Simulation summary

compound  symmetry  theory  3d orbital population per Cu atom (occupied states)  VBM-referenced center of mass of the occupied Cu 3d partial DOS [eV]  3d orbital population per Mn atom (occupied states)  VBM-referenced center of mass of the occupied Mn 3d partial DOS [eV]  2p orbital population per O atom (occupied states)  VBM-referenced center of mass of the occupied O 2p partial DOS [eV]
Cu2Mn3O8  C2/m  r2SCAN+U  9.2  -2.28  4.8  -4.43  5.0  -3.81